Computed values

formula & symmetry & case & method & result \\
\hline
niobium nickel phosphide (NbNi$_4$P$_2$) & No. 136 & - & r2SCAN & shear modulus 93.3 GPa; Young's modulus 247 GPa; Poisson ratio 0.32; density 7.99 g/cm³; hydrostatic bulk modulus 230 GPa; universal anisotropy index 0.14 \\
manganese boride (Mn$_5$B$_3$) & No. 140 & (112) facet & r2SCAN & surface energy 2.76 J/m2 \\